First-principles data

* Sb3SBr7 (Cm): r2SCAN+rVV10 V_zz(S) -4.55 ×10²¹ V/m², η_Q(S) 0.82, magnitude of C_Q(S) 7.64 MHz, highest NQR transition frequency for S 4.22 MHz
* ordered W0.5Mo0.5N (P-6m2), lattice fixed to that of NbMoN2: r²SCAN average distance from each atom to its closest neighbor 2.186 Å, W-site bond length averaged over the 6 nearest neighbours 2.167 Å
* Ti0.6Bi0.4O1.8 glass: r2SCAN+rVV10 (remark: a learned potential made the glass) Cahill-Pohl minimum thermal conductivity at 300 K 0.80 W/(m K), Cahill–Pohl κ_min in the high-temperature limit 0.87 W/(m K), longitudinal wave velocity 4.28 km/s, transverse elastic wave velocity 2.29 km/s
* TlAg2CrF8 (P2/m): r2SCAN+U maximum integrated spin magnetization within an atomic sphere 2.38 Bohr magnetons